Simulation summary

Calculations on Mg3Bi2 [I-42d] (temperature: 600, bands: hse06, carriers: holes, doping: 19) with AMSET without the carriers' screening of phonons (r²SCAN's bands fitted to HSE06's, with spin-orbit coupling) yield a Seebeck coefficient calculated with AMSET at 600 K and a hole concentration of 10¹⁹ cm⁻³ of 337 μV K⁻¹, a p-type PF_max (AMSET, 600 K) of 15.7 μW/(cm K²), a (S²σ)_max for hole doping along the highest-PF axis (AMSET, T = 600 K) of 16.4 μW/(cm K²), a thermoelectric power factor (PF) anisotropy ratio, best/worst axis, with hole doping optimized for the best axis (AMSET, T = 600 K) of 1.1 and a peak p-type ZT at 600 K with an assumed lattice thermal conductivity of 0.59.